Calculated properties

Ta2Se3 (P21/m); DFT-HSE06; unit cell volume: 199.6 Å³; number of atoms in the cell: 10
V2Fe3Al (P4/mmm); DFT-r2SCAN; conventional cell volume (Z = 1): 69.79 Å³
Al2SSe2 (Imm2); DFT-r2SCAN; unit-cell volume: 243.3 Å³; number of atoms in the cell: 10; volume per atom: 24.33 Å³
PrAgAl3 (I4mm); PET-OMat-S (machine-learned potential); volume of the conventional unit cell: 208.4 Å³; number of formula units Z: 2
BaLa5Se8 (barium lanthanum selenide) (I-4); r2SCAN+rVV10; cell volume V: 766.9 Å³; number of atoms in the cell: 28
Ba2AuN (barium gold nitride) (R-3m); DFT-r2SCAN; volume of the unit cell (hexagonal axes): 339.0 Å³; number of atoms in the cell: 12
intermetallic Rh3Pt4 (Immm); SevenNet-l3i5 (machine-learned potential); unit cell volume: 211.6 Å³; number of formula units Z: 2
Li2GeO3 (Cc); DFT-r2SCAN; unit cell volume: 251.0 Å³; number of atoms in the cell: 24
SrB2O4 (Pbcn); DFT-r2SCAN; volume of the unit cell: 343.8 Å³; number of formula units Z: 4
intermetallic HfCo4Ga (F-43m); DFT-r2SCAN; unit-cell volume (24 atoms): 310.8 Å³
intermetallic LaPtCu2 (R3m); BLYP; cell volume V (hexagonal axes, 12 atoms): 252.4 Å³; volume per atom: 21.03 Å³
intermetallic HfZrAg (I4mm); N12; volume of the conventional unit cell (Z = 2): 122.9 Å³; volume per atom: 20.49 Å³
Ba3Sr5Bi8O20 (Pm); DFT-PBEsol; unit-cell volume: 708.5 Å³; number of atoms in the cell: 36
Mg2Pb3S3Se2 (R3m); DFT-r2SCAN; unit cell volume (hexagonal axes): 723.6 Å³; number of formula units Z: 3; volume per atom: 24.12 Å³
CuPt-ordered Ga2PAs; DFT-PBEsol; cell volume (hexagonal axes): 261.7 Å³; number of formula units Z: 3
GaB2Al3P6 (P31m); PET-OMat-S (machine-learned potential); unit-cell volume: 210.3 Å³; number of atoms in the cell: 12
Al2Te2Se (Cc); r2SCAN+rVV10; unit-cell volume (Z = 4): 597.8 Å³
Na3SeO4F (I4/mcm); DFT-r2SCAN; unit cell volume: 455.9 Å³; number of atoms in the cell: 36
Pb2Cs2IBr5 (I4/mmm); SCAN; unit cell volume: 851.0 Å³; number of formula units Z: 2
A15 IrTi3; MS2; unit cell volume: 123.8 Å³; number of atoms in the cell: 8; volume per atom: 15.48 Å³
ordered Sn0.25Ge0.25Si0.5O2 (Immm); vdW-DF; cell volume V: 239.6 Å³; number of atoms in the cell: 24; volume per atom: 9.984 Å³
ordered In0.5Al0.5Te (I4/mcm); DFT-HSE06; unit cell volume: 495.2 Å³; number of atoms in the cell: 16
AgC6 (silver carbide) (P6/mmm); DFT-PBEsol; volume of the conventional unit cell: 93.55 Å³; number of formula units Z: 1
La2Ag4Zn3In (Amm2); DFT-PBEsol; cell volume (Z = 2): 423.5 Å³; volume per atom: 21.17 Å³
Ti2MnB6 (R-3m); DFT-PBEsol; unit-cell volume (hexagonal axes, 27 atoms): 219.2 Å³; volume per atom: 8.118 Å³
Ca3MgTe4 (calcium magnesium telluride) (Pm-3m); optB88-vdW; volume of the unit cell: 250.8 Å³; number of formula units Z: 1
zinkosite (ZnSO4); DFT-r2SCAN; volume of the conventional unit cell: 274.1 Å³; number of formula units Z: 4
PtPdSi (platinum palladium silicide) (I-4m2); DFT-PBE; unit cell volume (6 atoms): 94.21 Å³; volume per atom: 15.70 Å³
YNi3 (Pm-3m); AM05; conventional cell volume (Z = 1): 54.58 Å³; volume per atom: 13.64 Å³
intermetallic CaPd2Zn2 (I4/mmm); DFT-HSE06; conventional cell volume (Z = 2): 191.4 Å³
RbNaNiP2 (Cmcm); DFT-r2SCAN; unit cell volume (Z = 4): 443.2 Å³
pyrite-type MgO2; DFT-r2SCAN; unit cell volume: 112.4 Å³; number of formula units Z: 4; volume per atom: 9.370 Å³